Calculated properties

1. La₂YRhPd₂Sn₃ in Amm2, no. 38, (010) surface, 13.1 Å film: HSE06 D(E) averaged from about 0.2 eV below to about 0.2 eV above EF 0.362 states/eV per atom
2. KTmMnTe₃ in Cmcm, no. 63: r2SCAN+rVV10 Bader partial charge averaged over K sites 0.82 e, Bader partial charge averaged over Tm sites 1.79 e, Bader partial charge averaged over Mn sites 0.87 e, Bader partial charge averaged over Te sites -1.16 e
3. Ba2RhOF6 in Cc: HSE06 largest sphere-integrated O moment magnitude 0.42 μ_B
4. PtZn/SiGe(001) Schottky junction: r2SCAN with HSE06 band edges (remark: this method failed its lab check) n-type Schottky barrier height 0.78 eV, p-type Schottky barrier height 0.25 eV
5. Mo₃Se₄Te₂ in P-6m2, no. 187: HSEsol calculated bandgap energy 0.92 eV
6. inverse spinel magnesium orthostannate in Imma, no. 74: r²SCAN first-order pressure coefficient of the electronic gap 37.6 meV/GPa, calculated dE_g/d ln V -5.49 eV, calculated direct-gap volume deformation potential aV -5.55 eV, K 146 GPa
7. EuMgPd in Pnma: r²SCAN stiffness matrix element C44 31.4 GPa, stiffness matrix element C55 21.9 GPa, stiffness matrix element C66 27.3 GPa
8. Cu₆V₂S₄Te₃Se in Cm, no. 8: r²SCAN mh* (harmonic average over directions) 0.486 mₑ, mixing enthalpy with respect to Cmm2 Cu₃VS₂Te₂ and Cmm2 Cu₃VS₂Se₂ 0.426 meV/atom
9. C₁₀H₁₀N₈Ni in P-1, no. 2: r2SCAN+rVV10 shifted to the HSE06 gap energy at which direct absorption first reaches 1 per micrometre 3.60 eV, calculated absorption onset energy minus bandgap 0.03 eV, energy at which direct absorption first reaches 10 per micrometre 4.23 eV, direct optical absorption coefficient α at λ = 589 nm 0.00 per μm, photovoltaic efficiency limit of a 0.5 μm film from direct optical transitions 0.5 %
10. CaZr₄O₉ in C2/m, no. 12: r2SCAN shifted to the HSE06 gap n at 589 nm along the indicatrix axis 31° from the crystallographic c axis 2.05, real part of the refractive index at 589 nm with the electric field 29° off the a axis 2.11, refractive index along the b axis at 589 nm 2.13
11. P4/nmm LaOCl(001) covered by P6/mmm NbB₂(10-11): r2SCAN+rVV10 (remark: this method failed a lab check: work of separation) separation work 0.63 J/m²
12. PbGeTe₂ in R-3m, no. 166: r2SCAN+rVV10 Bader partial charge averaged over Pb sites 0.71 e, Bader partial charge averaged over Ge sites 0.49 e, Bader partial charge averaged over Te sites -0.60 e
13. LiAu₂ in Cmcm, no. 63: r²SCAN mean imaginary dielectric constant ε₂ due to interband transitions at wavelengths of 800 to 2500 nm 34
14. Fm-3m CoSi₂(111) covered by P6₃/mcm Hf₅Ge₃(10-10): r2SCAN+rVV10 separation work 3.81 J/m², shortest distance across the interface 2.57 Å, V_CPD -1.38 eV
15. ordered Mg₀.₄Cd₀.₆S in R3m, no. 160, at 1 GPa: r2SCAN+D4 average electronic part of the relative permittivity 4.707, isotropically averaged refractive index n(λ → ∞) 2.170, Δn (ne − no) -0.012
16. Pr₃Si₂ in R-3, no. 148: PBEsol V/N 26.9 A^3/atom
17. MgHfN2 in I41/amd: HSE06 calculated Eg^dir 1.76 eV, calculated band gap with SOC 1.70 eV
18. iron oxychloride in Pmmn, no. 59: r2SCAN+U+rVV10 magnetization M 0.00 μ_B/atom
19. Ge7Si25 in P1, C on Ge's site, site 1a at 0.87 0.37 0.75, in the growth that favours it most: r2SCAN with HSE06 band edges energy of formation for net charge 0 with the electron chemical potential at the VBM 2.12 eV
20. VPtO₄ in I4₁md, no. 109: r²SCAN (remark: not the ground state) lowest ω_opt(Γ) (< 0 if imaginary) 139.4 cm^-1
21. BaIn₂Se₂S₂ in Cccm, no. 66: r2SCAN+rVV10 shifted to the HSE06 gap refractive index na at 589 nm 2.60, refractive index along the b axis at 589 nm 2.35, nc(589 nm) 2.47
22. BaPtSi₂ in R-3m, no. 166: r²SCAN Bader partial charge averaged over Ba sites 1.21 e, Bader partial charge averaged over Pt sites -1.74 e, Bader partial charge averaged over Si sites 0.26 e
23. Ti6SnN in R-3m: r²SCAN plasma energy ħω_p 2.31 eV, root-mean-square Fermi velocity 2.68 ×10⁵ m/s, electrical resistivity times electron MFP 26.3 ×10⁻¹⁶ Ω m², lowest free-carrier plasma energy 2.01 eV, maximum Drude plasma frequency 2.81 eV, product of bulk resistivity and mean free path (ρ0λ) along the optimal axis 18.1 ×10⁻¹⁶ Ω m²
24. copper(II) hexafluorozirconate in I4/mmm, no. 139: r2SCAN+U Vzz at the Cu nucleus 31.8 ×10²¹ V/m², quadrupole asymmetry parameter for copper 0.00, unsigned quadrupole coupling constant (QCC) of Cu 169 MHz, highest ν_NQR(Cu) 84.7 MHz, Vzz at the Zr nucleus 5.51 ×10²¹ V/m², quadrupole asymmetry parameter for zirconium 0.00
25. Li₂La₂Si₃ in Cmcm, no. 63: r2SCAN with spin–orbit coupling (remark: The undoped crystal's own electrons and holes change the coefficient by 10 μV/K or more up to 10²⁰ per cm³ at 300 K, up to 10²¹ at 600 K and up to 10²¹ at 900 K, and the second set's often at heavier doping and lower temperature too. Those values, of which some even have their sign reversed, hang on the overlap, and on giving electrons and holes the same relaxation time. r2SCAN can close a real gap. HSE06 gives these bands no gap) intrinsic Seebeck coefficient at 300 K -11 uV/K, intrinsic Seebeck coefficient at 600 K -13 uV/K, intrinsic Seebeck coefficient at 900 K -12 uV/K
26. RbAuTe₂ in P4/mbm, no. 127: r2SCAN+rVV10 rigidity modulus 11.4 GPa, modulus of elasticity 29.2 GPa, Poisson ratio 0.28, density 6.43 g cm⁻³, K 19.6 GPa, universal anisotropy factor AU 1.4
27. barium iron niobate in P-3m1, no. 164: r2SCAN+U magnetization M 0.17 μ_B/atom
28. TlCeAgS₃ in Cmcm, no. 63: r2SCAN+rVV10 shifted to the HSE06 gap calculated absorption onset energy minus bandgap 0.34 eV, energy at which direct absorption first reaches 10 per micrometre 2.03 eV, direct optical absorption coefficient α at λ = 589 nm 12 per μm, photovoltaic efficiency limit of a 0.5 μm film from direct optical transitions 22.9 %
29. CuHgInTe₃ in Cm, no. 8, (20-1) surface, terminated by Hg over Te: r2SCAN+rVV10 electron work function 4.82 eV
30. BaGa2Br6 in R3: HSE06 calculated Eg (1L) 4.47 eV
31. Ba₃Sc₄O₉ in R-3m, no. 166, Va_Ba, site 6c at 0 0 0.42: r2SCAN with HSE06 band edges unpaired electron count at charge +2 0.00, unpaired electron count at charge +1 1, unpaired electron count at charge 0 0.00, unpaired electron count at charge -1 1, unpaired electron count at charge -2 0.00
32. Fm-3m Au(110)/Fd-3m Ca₂Nb₂O₇(110): r2SCAN+rVV10 with HSE06 band edges (remark: this method failed a lab check: a barrier's change between two metals on one substrate) n-type Schottky barrier height 1.21 eV, p-type Schottky barrier height 1.72 eV